Simulation summary

Compound & Space group & Case & Method & Result \\
\hline
Sc₄S (scandium sulfide) & R3̄m, No. 166 & under 0.5 GPa pressure & HSE06 & lowest zone-center optical phonon frequency (negative if imaginary) 85.83 1/cm \\
Ta₄MnNi intermetallic & I422, No. 97 & - & r²SCAN & DOS at the Fermi level 0.78 per eV per atom \\